We ran DFT (PBE) on MnPtSb in F-43m and found that its maximum on-site magnetic moment is 3.87 Bohr magnetons, its μ0M is 0.78 T, its abs((N_↑ − N_↓)/(N_↑ + N_↓)) at EF is 63 % and its energy by which FM order is favored over the best competing order is 140 meV per magnetic atom. When it is measured, the ordered moment is 4.02 μB (half-Heusler, for Mn, spin moment only, XMCD sum rules) and the saturation magnetisation is 0.691 T (bulk value, approximate).
We ran VASP (PBEsol) on Si_(1−x)Ge_x (x = 20%) doped with 10^20 cm⁻³ Ga and grown at 900 °C and found that its log10 hole carrier concentration (cm-3) is 20.00, its thermal ionisation energy of the acceptor is 0.0306 eV, its log10 of the solid solubility limit in atoms/cm³ is 20.25 and its chemical-potential supersaturation is -0.0910 eV.
When LaYAl2O6 in P4/mmm is calculated with r²SCAN+D3(BJ)-ATM, the volume is 10 Å3/atom.
When SrCo2AsO in Cmcm is calculated with a learned potential, on a structure that the potential relaxed and DFT didn't, the volume after relaxation with a machine-learning interatomic potential instead of DFT is 14.48 Å3/atom, the MLIP formation energy (MLIP-relaxed structure, no DFT relaxation) is -1.163 eV per atom and the MLP-predicted formation energy with respect to competing phases for a structure relaxed by the MLP only, without DFT is 204 meV/atom.